Computed values

1. cubic Rh₄Pd₃SrO₁₂ (space group Im-3, cubic): r²SCAN V_zz(Sr) 0.00 ×10²¹ V/m², V_zz(Rh) 5.02 ×10²¹ V/m², EFG asymmetry parameter η at the Rh site 0.00, V_zz(O) -10.2 ×10²¹ V/m², EFG asymmetry parameter η at the O site 0.52, magnitude of C_Q(O) 6.29 MHz
2. orthorhombic RuY₄Ge₈ (space group Pmm2, orthorhombic), 99Ru Mössbauer spectrum: r²SCAN δ(Ru) relative to metallic Ru -0.30 mm/s, nuclear quadrupole coupling constant of ruthenium 0.28 mm/s, V_zz(Ru) 3.66 ×10²¹ V/m², EFG asymmetry parameter η at the Ru site 0.18
3. tetragonal copper(I) tetrathiophosphate (space group I-42m, tetragonal): r2SCAN + spin-orbit coupling (remark: The undoped crystal's own electrons and holes change the coefficient by 10 μV/K or more up to 10¹⁸ per cm³ at 900 K, and the second set's often at heavier doping and lower temperature too. Those values hang on the gap, and on giving electrons and holes the same relaxation time. r2SCAN usually makes a gap too narrow. HSE06 gives these bands a gap of 2.11 eV) ratio of a-axis electrical conductivity to relaxation time at 600 K without doping 7.7e-05 ×10¹⁸ per Ω m s, ratio of a-axis electrical conductivity to relaxation time at 900 K without doping 0.0091 ×10¹⁸ per Ω m s, undoped electrical conductivity over relaxation time along the c axis at 600 K 4.2e-05 ×10¹⁸ per Ω m s, undoped electrical conductivity over relaxation time along the c axis at 900 K 0.0043 ×10¹⁸ per Ω m s
4. orthorhombic Al₅Ag₂Ba (space group Immm, orthorhombic): r²SCAN D(E_F) 0.30 per eV per atom
5. monoclinic MnSb₄Se₇ (space group Cm, monoclinic): r2SCAN+rVV10 θ_CW -75 K
6. Ca4Mg3Zn (space group P4/mmm): r²SCAN real part of the dielectric constant at a wavelength of 633 nm -6.7, imaginary relative permittivity (2nk) at 633 nm 9.7
7. Ag2HgSnTeS3 (space group Cm): HSE06 + spin-orbit coupling intrinsic thermopower along the most conductive direction at 600 K -99 μV K⁻¹, intrinsic thermopower along the most conductive direction at 900 K -47 μV K⁻¹, S (undoped, second-best conducting axis, 600 K) -473 μV K⁻¹, S (undoped, second-best conducting axis, 900 K) -334 μV K⁻¹, 600 K undoped thermopower along the axis of third-highest σ -569 μV K⁻¹, 900 K undoped thermopower along the axis of third-highest σ -390 μV K⁻¹
8. tetragonal tungsten tetrabromide oxide (space group I4, tetragonal), Nb_{W} defect: r2SCAN+rVV10 with HSE06 band edges (remark: further charges may be stable) N_unpaired (q = 0) 1, N_unpaired (q = -1) 0.00
9. monoclinic SnZn₁₆Si₇O₄₀ (space group Cm, monoclinic): HSE06 theoretical band-gap energy 3.97 eV
10. trigonal IrMn₂Te₆ (space group P-31m, trigonal): r2SCAN+rVV10 elastic modulus c11 84.7 GPa, elastic modulus c12 33.8 GPa, elastic modulus c13 28.9 GPa, elastic modulus c33 43.1 GPa, elastic modulus c44 17.4 GPa, elastic modulus c15 9.0 GPa
11. orthorhombic TaIn₃Te₄ (space group Pnma, orthorhombic): r2SCAN+rVV10 total magnetic moment per atom 0.00 μB per atom
12. Ge5Te4S (space group Imm2), Te vacancy, site 4d at 0 0.1 0.13: HSE06 (remark: further charges may be stable) ε(0/-) − E_v 0.00 eV, E_c − ε(0/-) 0.55 eV
13. KTaBr3Cl3 (space group R3m): r2SCAN+rVV10 electron DOS mass m_de 7.3 mₑ, conduction-band effective DOS at room temperature 5e+20 cm^-3, energy separation to the next conduction band 0.00 eV, effective mass (holes) 1.7 mₑ, density of states effective mass of holes 2.0 mₑ, effective valence band density of states (300 K) 7.2e+19 cm^-3
14. defect chalcopyrite zinc gallium telluride, Te_{Zn} defect: r2SCAN+rVV10 with HSE06 band edges N_unpaired (q = +2) 0.00, N_unpaired (q = +1) 1, N_unpaired (q = 0) 0.00, N_unpaired (q = -1) 1, N_unpaired (q = -2) 0.00
15. delta′-dititanium nitride: r²SCAN orientation-averaged linear CTE (1000 K) 6.7 ×10⁻⁶ K⁻¹, orientation-averaged linear CTE (1300 K) 6.8 ×10⁻⁶ K⁻¹
16. ZrNiP (space group P63/mmc): r²SCAN D(E) averaged from about 0.2 eV below to about 0.2 eV above E_F 0.514 states/eV per atom, Drude plasma energy ħω_p averaged over directions 4.178 eV, basal-plane Drude plasma energy ħω_p 3.926 eV, Drude ħω_p (c-axis component) 4.642 eV, ρ_0λ averaged over transport directions 13.06 10⁻¹⁶ Ω m², ρ_0λ within the basal plane 14.10 10⁻¹⁶ Ω m²
17. triclinic Ni₄O₉P₂ (space group P-1, triclinic): r2SCAN+U avg. Bader vol. (Ni) 9.9 Å^3, avg. Bader vol. (P) 2.8 Å^3, avg. Bader vol. (O) 13.2 Å^3
18. tetragonal Ga₂RhTi₃ (space group P4/mmm, tetragonal): r²SCAN fractional change in magnetic moment per fractional change in volume 3.30, K 141 GPa
19. orthorhombic AlAgP₂S₆ (space group Fdd2, orthorhombic): r²SCAN elastic modulus c11 25.1 GPa, elastic modulus c12 21.6 GPa, elastic modulus c13 14.4 GPa, elastic modulus c22 39.7 GPa, elastic modulus c23 25.4 GPa, elastic modulus c33 97.1 GPa
20. orthorhombic C₈H₆N₂ (space group P2₁2₁2₁, orthorhombic): HSE06 theoretical band-gap energy 3.61 eV
21. tetragonal BeZn₃Se₄ (space group I-42m, tetragonal), V_{Zn} defect, Wyckoff position 2a (0, 0, 0): r2SCAN with HSE06 band edges ε(-/2-) − E_v 1.11 eV, E_c − ε(-/2-) 1.87 eV
22. orthorhombic PtPdCo₂ (space group Cmmm, orthorhombic): r²SCAN avg. Bader vol. (Co) 10.5 Å^3, avg. Bader vol. (Pd) 15.0 Å^3, avg. Bader vol. (Pt) 17.0 Å^3
23. tetragonal Sn₂GaMg₉ (space group P4/mmm, tetragonal): r²SCAN avg. Bader vol. (Mg) 10.2 Å^3, avg. Bader vol. (Ga) 53.8 Å^3, avg. Bader vol. (Sn) 56.5 Å^3
24. Y4CoBi (space group C2/c): r²SCAN DOS(E_F) (with SOC) 0.42 per eV per atom
25. Te (10-10) [P3₁21] covered by ZnWO₄ (110) [P2/c]: r2SCAN+rVV10 with HSE06 band edges hole barrier from the film into the substrate -3.17 eV, electron barrier from the substrate into the film 0.767 eV
26. BiCrO3 (space group C2/c): r2SCAN+U elastic modulus c44 83.5 GPa, elastic modulus c55 91.5 GPa, elastic modulus c66 81.5 GPa, elastic modulus c15 1.2 GPa, elastic modulus c25 17.2 GPa, elastic modulus c35 2.2 GPa
27. tetragonal NiCoNb₄ (space group P4/mcc, tetragonal): r²SCAN shear modulus 60 GPa, Young's modulus 165 GPa
28. tetragonal AuHfGe₂ (space group P4/nmm, tetragonal): r²SCAN 4p orbital population per Ge atom (occupied states) 2.8, occupied Ge 4p band center relative to the Fermi level -3.47 eV
29. MoTeSe/PtSSe bilayer: r2SCAN+rVV10 with HSE06 band edges electron barrier from the bottom layer into the top layer -0.255 eV
30. tetragonal TaTi₄N₄ (space group I4/m, tetragonal): r²SCAN shear modulus 160 GPa, Young's modulus 401 GPa
31. tetragonal Zn₃BeO₄ (space group I-42m, tetragonal), external pressure of 7.5 GPa: PBEsol+D3(BJ) theoretical lowest direct band-gap energy E_dir 1.676 eV
32. monoclinic Mo₂W₄C₃ (space group Cm, monoclinic), neutral Mo_{W} defect (site 3 of 3), pure-element reservoirs, 27-atom supercell: optB88-vdW (remark: doubtful: it includes the strain energy of another functional's geometry) formation energy E_f -0.17 eV